According to r2SCAN+rVV10, sphalerite-type CdSe(211) surface has a surface energy of 0.61 J/m².